Simulation summary

Calculations on Cl4MgNa2 (Cmmm) with PET-OMat-S (machine-learned potential) yield a cell volume V (14 atoms) of 351.9 Å³ and a volume per atom of 25.14 Å³.
With LDA, we obtain for BeLaSi (P-6m2) a unit cell volume of 57.60 Å³ and a number of formula units Z of 1.
With r²SCAN, we obtain for MgZn2Al3Sb3Te3 (Pmn21) a unit cell volume of 716.6 Å³ and a number of atoms in the cell of 24.
With LDA, we obtain for AuBe (Pm-3m) a unit cell volume (Z = 1) of 24.62 Å³ and a volume per atom of 12.31 Å³.
Calculations on C8CoEu6Fe (P-1) with GGA-PBEsol (remark: doubtful) yield a volume of the unit cell of 246.9 Å³ and a number of atoms in the cell of 16.
With r2SCAN+rVV10, we obtain for Hg2AsCl2 (C2/m) a cell volume V of 506.2 Å³, a number of formula units Z of 4 and a volume per atom of 25.31 Å³.
Calculations on BrCsI (Cm) with GGA-PBEsol yield a cell volume V of 600.6 Å³, a number of formula units Z of 4 and a volume per atom of 50.05 Å³.
Calculations on FeMnPt6 (P4/mmm) with GGA-PBEsol yield a conventional cell volume (Z = 1) of 115.5 Å³.
With r2SCAN+rVV10, we obtain for beta-selenium dioxide a unit cell volume (12 atoms) of 167.2 Å³.
With GGA-PBEsol, we obtain for AlH2ScTe2 (Pmm2) a cell volume V (Z = 1) of 100.7 Å³.
With GGA-PBE, we obtain for TiNbO4 (P-4m2) a conventional cell volume (Z = 1) of 63.33 Å³ and a volume per atom of 10.55 Å³.
With PBE+D3(BJ), we obtain for S9SeSn4Ta (P3m1) a unit cell volume of 329.4 Å³ and a number of formula units Z of 1.
With r²SCAN, we obtain for CoFeMn2Ni8 (P-31m) a cell volume of 133.8 Å³ and a number of atoms in the cell of 12.
Calculations on CdGaSbTe (Pmn2_1) with HSE06 yield a volume of the unit cell (8 atoms) of 255.2 Å³ and a volume per atom of 31.90 Å³.
With GGA-PBEsol, we obtain for HfNi2Si2 (I4/mmm) a volume of the unit cell of 132.4 Å³ and a number of atoms in the cell of 10.
With r²SCAN, we obtain for zinc phosphate (Zn3(PO4)2) (Fdd2) a unit cell volume of 1308 Å³, a number of atoms in the cell of 104 and a volume per atom of 12.58 Å³.
With r²SCAN, we obtain for CaLa4MgS4Se2 (Pm) a unit-cell volume of 299.0 Å³ and a number of atoms in the cell of 12.
Calculations on NbPd8V3 (C2/m) with BEEF-vdW yield a conventional cell volume (Z = 2) of 361.6 Å³.
Calculations on D022 Ga3Hf with r²SCAN yield a cell volume V of 134.3 Å³ and a number of atoms in the cell of 8.
Calculations on O3TlY (R32) with MACE-MPA-0 (machine-learned potential) yield a volume of the conventional unit cell (hexagonal axes) of 450.6 Å³ and a number of atoms in the cell of 30.
Calculations on bcc aluminum with GGA-PBE yield a unit cell volume of 33.84 Å³, a number of atoms in the cell of 2 and a volume per atom of 16.92 Å³.
With GGA-PBEsol, we obtain for AlInO3 (R32) a volume of the unit cell (hexagonal axes) of 318.2 Å³, a number of formula units Z of 6 and a volume per atom of 10.61 Å³.
With MACE-MPA-0 (machine-learned potential), we obtain for AsRbZn (P-6m2) a unit-cell volume (3 atoms) of 89.60 Å³.
With GFN1-xTB (tight binding), we obtain for CGe5Si8 (R3m) a unit cell volume (hexagonal axes, 42 atoms) of 886.6 Å³.